DFT results

r2SCAN meta-GGA gives potassium cadmium neptunium oxide (K2CdNp3O12) in C2/m a ΔHf of -2.51 eV/atom.
r2SCAN meta-GGA gives strontium calcium phosphide (Sr2Ca6P) in Fm-3m a ΔHf of -0.31 eV/atom.
r2SCAN+U gives calcium scandium molybdenum oxide (Ca2ScMoO6) in P2_1/c a ΔHf of -3.11 eV/atom.
DFT (PBEsol) gives Au3Ag in Pmm2 a ΔHf of -0.03 eV/atom.
DFT-LDA predicts that Mg2ZnO3 in Immm has a ΔHf of -2.25 eV/atom.
r2SCAN meta-GGA predicts that a chemically disordered alloy of Sr0.5La0.5Pd2Ge2 in I4/mmm has a ΔHf of -0.80 eV/atom.
r2SCAN meta-GGA gives the Ti-Cr-Ir compound TiCr2Ir3 in Pmma a ΔHf of -0.49 eV/atom.
r2SCAN meta-GGA gives In8NP7 in P-4m2 a ΔHf of -0.29 eV/atom.
r2SCAN+rVV10 predicts that Y8CAs3Te3 in R-3m has a ΔHf of -1.43 eV/atom.
r2SCAN+rVV10 predicts that potassium sodium sulfide (KNaS3) in Cmc2_1 has a ΔHf of -0.89 eV/atom.
MS-B86bl gives the Sr-Ca-La-Ir compound SrCa2LaIr in P4/mmm a ΔHf of -0.22 eV/atom.
r2SCAN meta-GGA gives Mn22GaC6 in P-1 a ΔHf of 0.00 eV/atom.
r2SCAN+rVV10 predicts that C24H20Cd2Cl2N12O2 in P-1 has a ΔHf of -0.08 eV/atom.
r2SCAN meta-GGA gives Ba(SeH)F in Amm2 a ΔHf of -2.17 eV/atom.
DFT (PBEsol) gives Zr2Ti2CoIrSi4 in C222 a ΔHf of -0.75 eV/atom.
r2SCAN+rVV10 gives C4H6PtS6 in P2_1/c a ΔHf of -0.09 eV/atom.